Computed values

Calculations on rhombohedral Sc2Ni15Ir2 [R-3m, #166] with r²SCAN yield a D(EF) with spin-orbit interaction of 1.02 per eV per atom and a cohesive energy per atom with spin-orbit coupling (SOC) of 4.86 eV/atom.
Calculations on rhombohedral Cs4Ho3ErSe8 [R-3m, #166] with r²SCAN+rVV10 yield an energy above the ground-state hull of 2 meV/atom and a mass density of 6.03 g/cm³.
With r²SCAN, we obtain for hexagonal ScFe3Ge2 [P6_3/mmc, #194] an on-site magnetic moment m_Sc of -0.21 Bohr magnetons and an on-site magnetic moment m_Ge of -0.05 Bohr magnetons.
Calculations on Ti3Co [I-42m] with r²SCAN yield a Ti–Co nearest-neighbor distance of 2.45 Å.
With HSE, we obtain for tetragonal PaWO4 [I-4m2, #119] a largest absolute integrated magnetization in any W atomic sphere of 1.31 Bohr magnetons.
With r²SCAN, we obtain for Mg5IrPt4 [P4/mmm] a mean atomic volume of 15.3 Å³/atom.
With r²SCAN+rVV10, we obtain for SrPb5Te6 [C2/m] a per-atom electron population of the occupied Pb(6s) states of 2.0, a centre of gravity of the occupied Pb 6s states with respect to the top of the valence band of -7.38 eV, a per-atom electron population of the occupied Pb(6p) states of 1.8, a per-atom electron population of the occupied Te(5s) states of 1.8, a centre of gravity of the occupied Te 5s states with respect to the top of the valence band of -10.41 eV and a per-atom electron population of the occupied Te(5p) states of 4.6.
With r²SCAN, we obtain for orthorhombic MnIr2Al8 [Immm, #71] an orbital-resolved DOS at EF for Mn 3d (eV⁻¹ per Mn atom) of 0.27, an orbital-resolved DOS at EF for Ir 5d (eV⁻¹ per Ir atom) of 0.14 and an orbital-resolved DOS at EF for Al 3p (eV⁻¹ per Al atom) of 0.098.
With r²SCAN, we obtain for orthorhombic Ni14IrGa [Amm2, #38] a D(EF) with spin-orbit interaction of 1.13 per eV per atom.
Calculations on a neutral H interstitial in Ba3AgSb2O9 [P-3m1] (45-atom cell) with GGA-PBEsol (remark: doubtful: a missing or small moment may come from starting with too little spin, or none) yield a density of states within about 0.4 eV of the Fermi energy of 0.191 states/eV per atom.
Calculations on monoclinic PdCu2 [C2/m, #12] (under an applied pressure of 4 GPa) with EAM (force field) yield a minimum optical phonon frequency ω_min at the Γ point (imaginary modes negative) of 109.3 cm-1.
Calculations on Ba2Pt6ZnB [R-3m] with r²SCAN yield an orbital-resolved DOS at EF for Ba 5d (eV⁻¹ per Ba atom) of 0.22, an orbital-resolved DOS at EF for Pt 5d (eV⁻¹ per Pt atom) of 0.28, an orbital-resolved DOS at EF for Zn 3d (eV⁻¹ per Zn atom) of 0.024 and an orbital-resolved DOS at EF for B 2p (eV⁻¹ per B atom) of 0.50.
Calculations on monoclinic Hf2Ta3Ge4 [P2_1/c, #14] with r²SCAN yield an E_f of -0.59 eV/atom.
With rVV10, we obtain for trigonal AsSeCl [P3m1, #156] (under an applied pressure of 1 GPa) a calculated band gap of 0.91 eV.
Calculations on a fluorine interstitial (F_i) in orthorhombic Ti5P3 [Pnma, #62] with r²SCAN yield a binding energy (BE) of one additional F atom of 2.02 eV, a volume change on inserting one F atom of 15.4 Å^3 and a net cell magnetic moment change ΔM for one added F atom of 0.00 Bohr magnetons.
Calculations on tetragonal LaZn2PN4 [I-42m, #121] with r²SCAN yield an ion-clamped dielectric constant of 6.28, a vibrational part of the static dielectric constant of 10.5, a real part of the refractive index of 2.51, a birefringence Δn of 0.108, a R (below Eg) of 0.185 and a high-frequency polarizability α∞ of 14.5 Å³ per formula unit.